{"compound": "RbF·H2O", "space_group": "Pnma", "method": "r2SCAN meta-GGA", "conduction-band effective mass along b [m₀]": 0.49, "electron effective mass m_e* along the a direction [m₀]": 0.52, "conduction-band effective mass along c [m₀]": 0.52}
{"compound": "β-O8P2Pb3", "space_group": "R-3m", "method": "r2SCAN+rVV10", "2p orbital population per O atom (occupied states)": 5.0, "centroid of the occupied O 2p PDOS (E_VBM = 0) [eV]": -2.94}
{"compound": "Y2Pt2S7", "space_group": "Fd-3m", "method": "r2SCAN meta-GGA", "convex hull distance ΔE_hull [meV/atom]": 82, "cohesive energy of the solid [eV atom⁻¹]": 4.92, "calculated density [g/cm3]": 5.84, "formation enthalpy with spin-orbit coupling [eV atom⁻¹]": -1.259}
{"compound": "Ge", "system": "Bi_Ge–O_i center", "method": "HSE06 hybrid DFT", "binding energy for Fermi energy at the valence band edge (energy cost of separating the pair) [eV]": -0.03, "binding energy for Fermi energy at mid-gap (energy cost of separating the pair) [eV]": -0.03, "binding energy for neutral pair from neutral constituents (energy cost of separating the pair) [eV]": -0.03}
{"compound": "Mg2PN3", "space_group": "Cmc21", "system": "+1% biaxial strain in the (100) plane", "method": "r2SCAN meta-GGA", "lowest Γ-point phonon frequency excluding acoustic modes (imaginary reported as negative) [1/cm]": 238.1, "average κ_L at 300 K [W m⁻¹ K⁻¹]": 26.85, "isotropic average of the lattice thermal conductivity tensor at 300 K in the absence of isotopic disorder [W m⁻¹ K⁻¹]": 27.52}
{"compound": "HfZrMo2Si2", "space_group": "Cm", "method": "rMS-RPBEl", "volume per atom [Å³ per atom]": 16}
{"compound": "Rb2WBr6", "space_group": "Fm-3m", "method": "r2SCAN meta-GGA", "total magnetic moment per atom [μ_B/atom]": 0.0}
{"compound": "MgO", "system": "F_O–Ga_Mg center", "method": "r2SCAN meta-GGA", "trap level E_t − E_v (0/+2) [eV]": 3.89}
{"compound": "N2SrZr", "space_group": "R-3m", "method": "HSE06+SOC", "intrinsic carrier concentration n_i at T = 600 K [per cm³]": 7.7e+14, "intrinsic carrier concentration n_i at T = 900 K [per cm³]": 6.6e+16}
{"compound": "Ge2NiY6", "space_group": "P-62m", "method": "r2SCAN meta-GGA", "plasma energy [eV]": 1.74, "rms Fermi velocity ⟨v_F²⟩^(1/2) [×10⁵ m/s]": 1.82, "ρλ [×10⁻¹⁶ Ω m²]": 35.3, "smallest intraband plasma frequency [eV]": 1.23, "ħω_p (max) [eV]": 2.46, "resistivity scaling figure of merit ρλ for the best axis [×10⁻¹⁶ Ω m²]": 19.7}
{"compound": "ordered In1.5Ga0.5O3(110)", "space_group": "Ia-3", "system": "InO2 termination above Ga2O2, from the bulk band edges", "method": "HSE06 hybrid DFT", "valence band maximum below the vacuum level [eV]": 7.4}
{"compound": "Hg8Zn3FeTe12", "space_group": "P1", "method": "r2SCANh", "calculated density [g/cm3]": 7.15, "energy relative to competing phases [meV/atom]": 12}